DFT results

Si<sub>3</sub>C (No. 115) by r2SCAN+rVV10 => total magnetic moment 0.00 μB per formula unit
K<sub>3</sub>Ce<sub>3</sub>SnSe<sub>8</sub> (No. 166) by r2SCAN+rVV10 => magnetic moment 2.53 μB/formula unit
Cs5InS4 (I-4) by r2SCAN+rVV10 => total magnetic moment 0.00 μB/formula unit
TlCrI<sub>4</sub> (No. 15) by r2SCAN+U+rVV10 => net moment per formula unit 0.00 μB
K<sub>3</sub>Ti<sub>3</sub>I<sub>14</sub> (No. 2) by r2SCAN+rVV10 (remark: the magnetic order is undecided) => net magnetic moment 1.0 μB per formula unit
CuSn2O3 (Pm) by r2SCAN+rVV10 => magnetic moment 0.00 μB per formula unit
CsNO<sub>2</sub> (No. 44) by r2SCAN+rVV10 => total magnetic moment 0.00 μB/formula unit
Mn<sub>2</sub>Fe<sub>3</sub> (No. 69) by PBEsol (remark: another spin order may be lower) => magnetic moment 7.94 μB/formula unit
FeTi<sub>2</sub>(PO<sub>4</sub>)<sub>3</sub> (No. 167) by r2SCAN+U (remark: the magnetic order is undecided) => total spin moment per formula unit 5.00 μB
SnSi7 (I-42m) by PBE => total magnetic moment per formula unit 0.00 μB
MnSn<sub>2</sub>Te<sub>4</sub> (No. 166) by r2SCAN+rVV10 => net magnetic moment 0.00 μB/formula unit
CdIn<sub>2</sub>GeN<sub>4</sub> (No. 82) by r2SCAN => net magnetic moment 0.00 μB per formula unit
Ag2Fe2ZrO5 (P63/mmc) by r2SCAN+U (remark: the magnetic order is undecided) => net moment per formula unit 0.00 μB
InGaTe<sub>3</sub> (No. 9) by HSE06 => total spin moment per formula unit 0.00 μB
PrTeCl (P4/nmm) by TASK (remark: other calculations of this phase find no net moment) => magnetic moment 2.00 μB/formula unit
Ra<sub>3</sub>BiBO<sub>3</sub> (No. 113) by r2SCAN+rVV10 => net magnetic moment 0.00 μB per formula unit